## AgCuO<sub>8</sub>S<sub>2</sub> (R-3, no. 148)
r2SCAN+U results
magnetic ordering (Curie) temperature: 40 K
mean-field critical temperature: 82 K
paramagnetic Curie temperature θ<sub>p</sub>: 82 K
total magnon bandwidth W<sub>mag</sub>: 32 meV

## CuHf<sub>2</sub>Mn (P4/mmm, no. 123)
r2SCAN meta-GGA results
magnetic ordering (Curie) temperature: 1230 K
mean-field critical temperature: 1660 K
paramagnetic Curie temperature θ<sub>p</sub>: 1660 K
total magnon bandwidth W<sub>mag</sub>: 680 meV